First-principles data

- LuCuBi2 [P4/nmm]: HSE06 lowest optical phonon at the zone centre (negative if imaginary) 18.21 cm⁻¹
- MnTiF6 [Fm-3m]: AM05 lowest optical phonon at the zone centre (negative if imaginary) -34.11 cm⁻¹